DFT results

At the r2SCANh level, monoclinic Ba$_5$Nb$_2$O$_{10}$ in C2 shows a unit cell volume of 557.3 Å³ and a number of atoms in the cell of 34.

At the DFT (PBE) level, trigonal EuCd$_2$As$_2$ in P$\bar{3}$m1 shows a unit cell volume (5 atoms) of 127.7 Å³.

According to HSE06 hybrid DFT, orthorhombic Ag$_4$InSn$_2$Sb in Pmm2 has a unit cell volume (8 atoms) of 177.6 Å³ and a volume per atom of 22.20 Å³.

According to BEEF-vdW, cubic SrCa$_3$Ag in Pm$\bar{3}$m has a unit cell volume of 213.4 Å³, a number of formula units Z of 1 and a volume per atom of 42.67 Å³.

According to DFT (PBE), hexagonal ordered Hg$_{0.5}$Zn$_{0.5}$S in P6$_3$mc has a unit cell volume of 374.7 Å³ and a number of atoms in the cell of 16.

At the r2SCAN+U level, Cr12O17 in C2 shows a unit cell volume of 580.0 Å³ and a number of atoms in the cell of 58.

At the r2SCAN meta-GGA level, orthorhombic Ba$_3$Al$_2$GeSi in Imm2 shows a unit cell volume of 446.1 Å³, a number of formula units Z of 2 and a volume per atom of 31.87 Å³.

According to r2SCAN+rVV10, hcp metallic rhodium has a unit cell volume of 27.29 Å³ and a number of atoms in the cell of 2.

According to r2SCAN meta-GGA, monoclinic Ba$_2$N$_2$Br in C2/c has a unit cell volume (Z = 4) of 500.2 Å³ and a volume per atom of 25.01 Å³.

According to PET-MAD-S 1.6 (machine-learned potential), InAlB2Sb2P2 in Pmm2 has a unit cell volume of 159.8 Å³, a number of formula units Z of 1 and a volume per atom of 19.97 Å³.

According to r2SCAN meta-GGA, triclinic Li$_3$Ag$_5$Si$_4$P$_8$ in P1 has a unit cell volume (Z = 1) of 362.6 Å³.

According to HSE06 hybrid DFT, rhombohedral LuAl$_3$C$_3$ in R$\bar{3}$ has a unit cell volume (hexagonal axes, 42 atoms) of 536.8 Å³.